ordered In1.5Al0.5PN (Imm2, #44) | DFT-PBE | volume of the conventional unit cell (32 atoms) 628.6 Å³
Zr2AgSi (I4/mcm) | DFT-r2SCAN | volume of the conventional unit cell 615.4 Å³ | number of formula units Z 8 | volume per atom 19.23 Å³
zinc-blende InSb (F-43m, #216) | r2SCAN+rVV10 | volume of the conventional unit cell (Z = 4) 277.2 Å³
CdHg2Zn3O6 (Cm, #8) | DFT-PBEsol | volume of the conventional unit cell (24 atoms) 339.3 Å³
AgCuSn2 (P3m1, #156) | MACE-MPA-0 (machine-learned potential) | volume of the conventional unit cell (Z = 3) 260.3 Å³
zinc-blende BP (F-43m, #216) | MS2 | volume of the conventional unit cell (Z = 4) 92.48 Å³
orthorhombic BaTiO3 | DFT-PBE | volume of the conventional unit cell (Z = 2) 134.9 Å³
Al3GaSe4TeS (Pm) | DFT-PBEsol | volume of the conventional unit cell 549.2 Å³ | number of atoms in the cell 20
ScCd4 (I4/m, #87) | DFT-PBEsol | volume of the conventional unit cell (10 atoms) 205.4 Å³ | volume per atom 20.54 Å³
Al2PtPd (P4/mmm) | optB88-vdW | volume of the conventional unit cell (4 atoms) 59.79 Å³
Tl3TaTe4 (I-43m, #217) | r2SCAN+rVV10 | volume of the conventional unit cell (Z = 2) 569.1 Å³ | volume per atom 35.57 Å³
PdInAu2Sn2 (R3m, #160) | MACE-MPA-0 (machine-learned potential) | volume of the conventional unit cell (hexagonal axes) 424.0 Å³ | number of atoms in the cell 18 | volume per atom 23.56 Å³
InGaN2 (R3m) | DFT-PBE | volume of the conventional unit cell (hexagonal axes, 12 atoms) 167.2 Å³
GaBAs2 (R3m, #160) | r2SCAN+D3(BJ) | volume of the conventional unit cell (hexagonal axes, Z = 3) 214.9 Å³
ReSSe (P6_3mc, #186) | PBE+D3(BJ) | volume of the conventional unit cell 106.6 Å³ | number of formula units Z 2
RbNa2Ag3P2 (R-3m, #166) | PET-OMAD-S (machine-learned potential) | volume of the conventional unit cell (hexagonal axes, 24 atoms) 553.5 Å³